rock-salt tin telluride / r²SCAN+D3 / calculated minimum direct band gap: 0.07 eV; vs experimental value: band gap = 0.3 eV (0 K)
Cd2Sn2As3P (space group C2) / GW (G0W0@HSE06) / calculated minimum direct band gap: 0.59 eV / Z factor at the valence band edge: 0.75 / CBM quasiparticle weight Z: 0.77 / calculated SOC-corrected band gap: 0.54 eV / calculated direct band gap with SOC: 0.54 eV